crystal  symmetry  theory  real part of the dielectric constant at a wavelength of 633 nm  imaginary relative permittivity (2nk) at 633 nm
MnPtCr2O8  Cmmm  r2SCAN+U  6.4  2.1
ScZrSe2  Imm2  DFT (r2SCAN)  6.6  13
ScRuB4  Cmmm  DFT (r2SCAN)  9.4  18
BaAgTe2  P4/nmm  r2SCAN+rVV10  4.4  1.3
ScCoIr  Imma  DFT (r2SCAN)  -3.9  29
Ca2InSn  P4/mmm  DFT (r2SCAN)  -9.5  12
CaNi2Ge  Pmmn  DFT (r2SCAN)  -1.4  15
MoRh2  Pnma  DFT (r2SCAN)  6.5  51